Task: estimate the LDA result for Ir2FeCr in No. 47 (remark: other calculations of this phase find no net moment).
Answer: total magnetic moment 1.68 μB per formula unit

Q: What does PW91 give for SnCdCu2O4 in No. 164?
A: The total magnetic moment is 0.00 μB per formula unit.